At the r2SCAN level, InMn3C [#221] shows an αV/3 at 300 K of 10.3 ×10⁻⁶ K⁻¹, an average linear CTE (300–1000 K) of 11.3 ×10⁻⁶ K⁻¹, a mean linear CTE at 300 K (full QHA) of 10.7 ×10⁻⁶ K⁻¹, an electronic contribution to the CTE of -0.1 ×10⁻⁶ K⁻¹, a mode-averaged Grüneisen parameter ⟨γ⟩ at T = 300 K of 1.28 and an isochoric temperature derivative of pressure at 300 K of 3.4 MPa/K.